We ran DFT (PBE) on zirconium silicon sulfide (P4/nmm, no. 129) and found that its cell volume (Z = 2) is 102.8 Å³.
We ran r2SCAN meta-GGA on KCu<sub>4</sub>As<sub>2</sub> (R-3m, no. 166) and found that its cell volume (hexagonal axes, 21 atoms) is 374.4 Å³.
We ran PBE+D3(BJ) on AuIn<sub>2</sub> (Fm-3m, no. 225) and found that its cell volume is 283.8 Å³, its number of formula units Z is 4 and its volume per atom is 23.65 Å³.
We ran DFT (PBE) on TiSi<sub>2</sub>C<sub>3</sub> (P3m1, no. 156) and found that its cell volume (Z = 2) is 136.5 Å³ and its volume per atom is 11.38 Å³.
We ran HISS on BaAgGa<sub>3</sub> (Fmm2, no. 42) and found that its cell volume (20 atoms) is 461.2 Å³ and its volume per atom is 23.06 Å³.
We ran r2SCAN meta-GGA on zinc-blende aluminum phosphide (F-43m, no. 216) and found that its cell volume (Z = 4) is 164.7 Å³.
We ran PET-OMAD-S (machine-learned potential) on ordered NaMg<sub>0.5</sub>Zn<sub>0.5</sub>As (P-4m2, no. 115) and found that its cell volume (6 atoms) is 127.2 Å³ and its volume per atom is 21.19 Å³.
When trigonal tellurium (P3<sub>2</sub>21, no. 154) is calculated with vdW-DF2 (remark: doubtful: it relaxed to a cell whose proportions differ from the given one's by over 8%), the cell volume (3 atoms) is 123.4 Å³.